diamond-cubic germanium (Ge)
functional: PET-OMAD-S (machine-learned potential)
constant-pressure heat capacity at 300 K: 23.24 J/(mol K)
S_298.15: 32.95 J/(mol K)
measured: heat capacity 23.4 J/(mol K) (293 K, listed as c_v), standard entropy 31.09 J/(mol K) (cubic, 298.15 K)

LiYSe2 (R-3m, No. 166)
functional: DFT-PBEsol
constant-pressure heat capacity at 300 K: 97.80 J/(mol K)
S_298.15: 140.20 J/(mol K)
directionally averaged long-wavelength refractive index: 2.677
optical anisotropy Δn (n_e − n_o): -0.243

rocksalt scandium antimonide (ScSb)
functional: PET-OMAD-S (machine-learned potential)
constant-pressure heat capacity at 300 K: 48.52 J/(mol K)
S_298.15: 70.32 J/(mol K)

β-HgS (F-43m)
functional: DFT-PBEsol
constant-pressure heat capacity at 300 K: 47.00 J/(mol K)
S_298.15: 87.50 J/(mol K)
measured: heat capacity 49.9 J/(mol K) (black, 298 K), standard entropy 19.9 cal/(mol K) (metacinnabar)